First-principles data

formula, space group, system, method, remark, result
α-germanium, -, complex of substitutional Al and substitutional N, r²SCAN, -, metastable (0/-) charge transition level above the VBM 0.30 eV; metastable (-/2-) charge transition level above the VBM 0.34 eV
monoclinic hafnia, P21/c, complex of a C-for-O substitution and F at an interstitial site, r²SCAN, C_O–F_i(+1) can rearrange into a lower defect; C_O–F_i can rearrange into a lower defect, metastable (2+/+) charge transition level above the VBM 1.91 eV
4H-silicon carbide, P63mc, complex of an O-for-C substitution and a vacant C site, HSE, -, metastable (4+/3+) charge transition level above the VBM 0.28 eV; metastable (4+/3+) charge transition level below the CBM 2.86 eV; metastable (3+/2+) charge transition level above the VBM 0.26 eV; metastable (3+/2+) charge transition level below the CBM 2.88 eV
hafnon (hafnium silicate), -, complex of an Al-for-Si substitution and a P-for-Si substitution, r²SCAN, Al_Si–P_Si(-2) has rearranged away from the named sites, metastable (-/2-) charge transition level above the VBM 4.23 eV
cubic zinc telluride, -, complex of an Al-for-Zn substitution and a vacant Te site, HSE, the host may rearrange around Al_Zn–v_Te(0); Al_Zn–v_Te can rearrange into a lower defect, metastable (+/0) charge transition level above the VBM 1.60 eV; metastable (+/0) charge transition level below the CBM 0.63 eV
α-quartz silica, P3221, complex of a N-for-O substitution and H at an interstitial site, HSE, N_O–H_i(-2) is lower with its parts further apart, metastable (-/2-) charge transition level above the VBM 6.31 eV; metastable (-/2-) charge transition level below the CBM 1.47 eV
IGZO (InGaZnO4), P2/m, "complex of an Al-for-Zn substitution and a vacant Zn site, alloy with ordered site occupancy", HSE, -, metastable (+/0) charge transition level above the VBM 0.99 eV; metastable (+/0) charge transition level below the CBM 2.00 eV; metastable (0/-) charge transition level above the VBM 0.81 eV; metastable (0/-) charge transition level below the CBM 2.17 eV
zinc-blende gallium phosphide, F-43m, complex of a N-for-P substitution and a vacant P site, r²SCAN, N_P–v_P(-3) can rearrange into a lower defect; N_P–v_P can rearrange into a lower defect, metastable (2-/3-) charge transition level above the VBM 1.67 eV
bixbyite In2O3, Ia-3, Hf on In's site next to a vacancy of In, HSE, -, metastable (0/-) charge transition level above the VBM 1.91 eV; metastable (0/-) charge transition level below the CBM 0.69 eV; metastable (-/2-) charge transition level above the VBM 1.48 eV; metastable (-/2-) charge transition level below the CBM 1.12 eV
sapphire (aluminum oxide), -, complex of a Ge-for-Al substitution and a N-for-O substitution, HSE, Ge_Al–N_O(+4) may not be converged, metastable (4+/3+) charge transition level above the VBM 0.53 eV; metastable (4+/3+) charge transition level below the CBM 7.57 eV
beta-Si3N4, P63/m, C on N's site next to a vacancy of N, HSE, -, metastable (2+/+) charge transition level above the VBM 1.17 eV; metastable (2+/+) charge transition level below the CBM 4.61 eV; metastable (+/0) charge transition level above the VBM 1.03 eV; metastable (+/0) charge transition level below the CBM 4.74 eV
zirconium silicate (ZrSiO4), I41/amd, complex of a F-for-O substitution and a P-for-Si substitution, HSE, some electrons of F_O–P_Si(-4) may be the host's own, metastable (3-/4-) charge transition level above the VBM 5.59 eV; metastable (3-/4-) charge transition level below the CBM 0.86 eV